Calculated properties

tetragonal Al7SiSr2 [P-4m2, no. 115] by r²SCAN => plasma frequency 4.48 eV, rms Fermi velocity 8.71 ×10⁵ m/s, resistivity times mean free path 23.8 ×10⁻¹⁶ Ω m², lowest plasma frequency 1.43 eV, highest plasma frequency 5.40 eV, resistivity times mean free path along best axis 16.8 ×10⁻¹⁶ Ω m²
hexagonal barium oxide [P6_3/mmc, no. 194], electron transport by HSE06 + spin-orbit coupling => highest power factor over relaxation time (with a coefficient of at least 100 microvolt per K, 300 K) 2.8 ×10¹⁰ W/(m K² s), highest power factor over relaxation time (with a coefficient of at least 100 microvolt per K, 600 K) 21 ×10¹⁰ W/(m K² s), highest power factor over relaxation time (with a coefficient of at least 100 microvolt per K, 900 K) 47 ×10¹⁰ W/(m K² s)